Simulation summary

intermetallic AgCu8 (#148) by MACE-MPA-0 (machine-learned potential) → cell volume V (hexagonal axes) 344.4 Å³, number of atoms in the cell 27
intermetallic Pt3Cd (#221) by PBE → cell volume V 65.97 Å³, number of atoms in the cell 4, volume per atom 16.49 Å³
tantalum titanium vanadium oxide (TaTi2VO8) (#47) by PET-OMat-S (machine-learned potential) → cell volume V (Z = 1) 133.7 Å³
Mg4La2PtAg (Amm2) by PET-OMat-S (machine-learned potential) → cell volume V 391.4 Å³, number of atoms in the cell 16, volume per atom 24.47 Å³
Y2PtCu (Pmc21) by r2SCAN → cell volume V 174.9 Å³, number of atoms in the cell 8
cubic NaClO3 by revTPSS → cell volume V (20 atoms) 297.0 Å³
Ti4HfSiN2 (P-6m2) by HSE12s → cell volume V (Z = 1) 106.5 Å³
thulium lutetium oxide (Tm5Lu3O12) (#148) by r2SCAN → cell volume V (hexagonal axes) 1675 Å³, number of formula units Z 6
LiB2C2 (#58) by r2SCAN → cell volume V 89.60 Å³, number of atoms in the cell 10
W (#223) by MACE-MPA-0 (machine-learned potential) → cell volume V (8 atoms) 129.3 Å³, volume per atom 16.17 Å³
Ni (#225) by PBEsol → cell volume V (4 atoms) 41.79 Å³, volume per atom 10.45 Å³
intermetallic MnIrSn (#216) by PET-OMATPES (a learned potential that was trained on r²SCAN), at its own relaxed structure and not DFT's → cell volume V (12 atoms) 233.5 Å³